PBEsol+SOC run on Ti₂Zn (space group P6₃/mmc), in the Ti₂Al lattice finished: net magnetization = 0.22 μB per atom
DFT (r2SCAN) run on Al₂Zr₂S₂F₇ (space group I4/mmm) finished: net magnetization = 0.00 μB per atom
DFT (r2SCAN) run on Mo₅B₆ (space group Cmmm) finished: net magnetization = 0.00 μB per atom
DFT (r2SCAN) run on LaCo4Zn8 (space group I4/mmm) finished: net magnetization = 0.00 μB per atom
r²SCAN+rVV10 run on Zn₄MnTe₄S (space group I4̄) finished: net magnetization = 0.00 μB per atom
DFT (r2SCAN) run on CuNiO₂(100) surface (space group C2/m), film thickness 4.8 Å (remark: doubtful) finished: net magnetization = 0.25 μB per atom
r²SCAN+rVV10 run on ReV2S2Se4 (space group P3m1) finished: net magnetization = 0.27 μB per atom
r²SCAN+rVV10 run on Ba₃Ti₃O₈ (space group C2/m) (remark: the magnetic order is undecided) finished: net magnetization = 0.14 μB per atom